Calculated properties

compound  symmetry  functional  total magnetic moment [μB per formula unit]
orthorhombic KBi(IO3)4  P2_12_12  r2SCAN+rVV10  0.00
orthorhombic CsY2AgSe4  Cmcm  r2SCAN+rVV10  0.00